Simulation summary

* iodyl fluoride [P2_12_12_1]: HSE06 computed smallest valence-to-conduction band separation at the same k-point 4.31 eV, computed SOC-corrected band gap 3.96 eV, computed SOC-corrected minimum direct gap 4.01 eV
* Mg3Na6Se12Si4 [P2]: HSE06 computed smallest valence-to-conduction band separation at the same k-point 3.44 eV, computed SOC-corrected band gap 3.28 eV
* NaCd2GaF8 [Cmmm]: HSE06 computed smallest valence-to-conduction band separation at the same k-point 5.99 eV, computed SOC-corrected band gap 5.97 eV
* CrN4Sr3 [Pnma]: HSE06 computed smallest valence-to-conduction band separation at the same k-point 2.68 eV, computed SOC-corrected band gap 2.68 eV
* Br6CsHgTl [P312]: HSE06 computed smallest valence-to-conduction band separation at the same k-point 2.56 eV, computed SOC-corrected band gap 2.43 eV, computed SOC-corrected minimum direct gap 2.45 eV
* KLiNp2Te4 [Cmcm]: r2SCAN+rVV10 computed smallest valence-to-conduction band separation at the same k-point 0.35 eV
* C15H13Cl2N5Zn [C2/c]: r2SCAN+rVV10 computed smallest valence-to-conduction band separation at the same k-point 2.87 eV
* AgAsS2 [P2_1]: r2SCAN computed smallest valence-to-conduction band separation at the same k-point 1.49 eV [experimental value: AgAsS2 (phase not stated): smallest direct gap 2.14 eV (293 K, photoconductivity spectral maximum)]
* O8SnTi3 [Cmmm]: HSE06 computed smallest valence-to-conduction band separation at the same k-point 3.36 eV
* LiCeTeSe [R3m]: HSE06 computed smallest valence-to-conduction band separation at the same k-point 2.29 eV
* BiO8Sr2Tl3 [R3m]: HSE06 computed smallest valence-to-conduction band separation at the same k-point 2.45 eV, computed SOC-corrected band gap 2.28 eV, computed SOC-corrected minimum direct gap 2.37 eV
* Na6FeS4 [P63mc]: HSE06 computed smallest valence-to-conduction band separation at the same k-point 2.43 eV